{"compound": "HgGa4As4Se", "space_group": "No. 160", "method": "DFT-HSE06", "remark": "without LO-TO splitting", "highest zone-center phonon frequency [cm⁻¹]": 277}
{"compound": "TaTiSi", "space_group": "No. 139", "method": "DFT-HSE06", "remark": "without LO-TO splitting", "highest zone-center phonon frequency [cm⁻¹]": 430}